Computed values

Formula	Space group	Theory	Magnetization M [μB per atom]
monoclinic Hg2K2ORb4	#12	r²SCAN	0.05